r2SCAN+rVV10+SOC gives trigonal Pb₄CGe₃ [P3m1] (remark: doubtful: it includes the strain energy of another functional's geometry) a formation enthalpy of 0.61 eV per atom.
r2SCAN+U+rVV10 predicts that orthorhombic Al₂TiBr₈ [Pnnm] has an ω_max of 460 cm-1, a first moment of the normalized phonon density of states of 156 cm-1, an equivalent Debye temperature for the first phonon frequency moment of 299 K, a widest gap in the phonon density of states of 106 cm-1, a vibrational zero-point energy of 29.0 meV per atom and a gravimetric heat capacity at constant volume (298 K) of 0.345 kJ/(kg K).
DFT-r2SCAN gives tetragonal CoFeRhS₄ [P4₁22] a Vzz at the Rh nucleus of -1.70 ×10²¹ V/m² and an EFG asymmetry parameter η at the Rh site of 0.48.
DFT-r2SCAN gives orthorhombic MgPdZn₂Ga [Cmcm] an unscreened free-carrier plasma energy ħω_p of 6.30 eV, a minimum unscreened plasma energy over polarizations of 5.76 eV, a first (lowest) plasmon energy of 13.67 eV, a LSPR quality factor −ε′/ε″ (λ = 633 nm) of 0.27, a solar absorptance of an opaque sample of 30 % and a visible light transmission (VLT) through a 10 nm film of 17 %.
DFT-r2SCAN predicts that hexagonal ZrTi₂C [P6₃/mmc] has a calculated band gap of 0.00 eV.
DFT-r2SCAN predicts that monoclinic RbNaZnO₂ [C2/c] has an average electron effective mass of 0.34 m_0.
rev-vdW-DF2 predicts that monoclinic ordered InSe₀.₅S₀.₅ [P2₁/m] has a lowest zone-centre optic mode frequency (negative when imaginary) of 38.68 cm-1.
DFT-r2SCAN predicts that the Sn 3d XPS peak of hexagonal SnNb₃S₆ [P6₃22] (reference: white tin, in space group 141) has a BE relative to EF of 485.76 eV, a core-level binding energy shift of 0.86 eV, an initial-state contribution to the core-level shift of 0.26 eV and a core-hole screening contribution to the binding energy shift of 0.61 eV.
DFT-r2SCAN predicts that the 193Ir Mössbauer spectrum of tetragonal CoRh₂Ir₉ [P4/mmm] has an average Mössbauer isomer shift (IS) referenced to iridium metal of 0.29 mm/s.
DFT-r2SCAN predicts that the (100) surface plane of cubic ordered GaAs₀.₇₅P₀.₂₅ [P-43m] (top layer a half-occupied layer of As, then 2 Ga, from the bulk band edges) has an E_vac − E_VBM of 5.27 eV.
r2SCAN+rVV10 gives trigonal SrCa₂Bi₂ [P-3m1] a bulk modulus B of 31 GPa.
MACE-MPA-0 (machine-learned potential) gives Ti3PtAu2 [P4/mmm] a formation enthalpy of -0.49 eV per atom.
r2SCAN with spin–orbit coupling gives tetragonal RbBa₄Sb₃O [I4/mcm] (remark: The undoped crystal's own electrons and holes change the coefficient by 10 μV/K or more up to 10¹⁸ per cm³ at 900 K, and the second set's often at heavier doping and lower temperature too. Those values hang on the gap, and on giving electrons and holes the same relaxation time. r2SCAN usually makes a gap too narrow. HSE06 gives these bands a gap of 1.51 eV) an undoped conductivity σ divided by scattering time τ at 600 K of 0.00026 ×10¹⁸ per Ω m s and an undoped conductivity σ divided by scattering time τ at 900 K of 0.017 ×10¹⁸ per Ω m s.
r2SCAN+rVV10 predicts that orthorhombic MgCd₂Se₃ [Imm2] has a magnesium phonon band centre of 250 cm-1, a cadmium phonon band centre of 99 cm-1 and a selenium phonon band centre of 144 cm-1.
DFT-r2SCAN gives tetragonal Sn₂CrTe₂F₂ [P-4m2] (biaxial ε∥ = +3%, (001) plane) (remark: not the ground state) a near-Fermi-level density of states (DOS, window half-width ≈ 0.4 eV) of 0.501 states/eV per atom, a maximum site-projected spin moment of 3.818 μ_B, a strain energy of 8.609 meV per atom and a mean in-plane stress σ∥ (positive = tensile) of 1.856 GPa.
DFT-r2SCAN predicts that monoclinic Nd₄N₂Se₃ [C2/c] (temperature: 600 K) has a grain-interior phonon thermal conductivity parallel to a at 100 nm grain size of 0.85 W/m·K, a κL ∥ b (within one 100 nm grain) of 1.0 W/m·K and a lattice thermal conductivity along the c axis within a single 100 nm grain of 0.99 W/m·K.
DFT-r2SCAN predicts that ScCoP [Pnma] has a local magnetic moment on Sc of -0.06 μ_B, a local magnetic moment on Co of 0.99 μ_B and a local magnetic moment on P of 0.05 μ_B.
DFT-r2SCAN gives trigonal LaInWO₆ [P-31c] a frequency of the highest polar LO mode of 702 cm-1.
r2SCAN+rVV10 gives In7AlAs8 [F-43m] an indium phonon band centre of 122 cm-1, an aluminum phonon band centre of 277 cm-1 and an arsenic phonon band centre of 174 cm-1.
r2SCAN+rVV10 predicts that tetragonal Zr₂PtSb₄ [P-4m2] has a volume per atom of 23.2 Å³ per atom.
PBE0 gives Zn on In's site next to Zn on In's site in bixbyite In2O3 [Ia-3] (remark: the host may rearrange around Zn_In–Zn_In(+1); the host may rearrange around Zn_In(+1)) a pairing energy ((Zn(In)–Zn(In))⁺¹ formed from Zn(In)⁰ + Zn(In)⁺¹, energy cost of separating the pair) of 1.46 eV.
r2SCAN with HSE06 band edges gives V on Sn's site in Cu6Zn3Sn3Se4S8 [Cm] (site 2a at 0.67 0 0.84, in the growth that favours it most) a formation energy in the +1 charge state with the Fermi level at the valence band maximum of 0.98 eV, a formation energy in the 0 charge state with the Fermi level at the valence band maximum of 1.12 eV and a formation energy in the -1 charge state with the Fermi level at the valence band maximum of 1.89 eV.
DFT-r2SCAN predicts that BaLu6Ge7O24 [P21/m] has an E_above_hull of 13 meV per atom, a cohesive energy of 6.02 eV per atom and a density ρ of 6.59 g/cc.
DFT-r2SCAN predicts that V5Cr4 [I4/mmm] has a net magnetization of 0.00 μ_B/atom.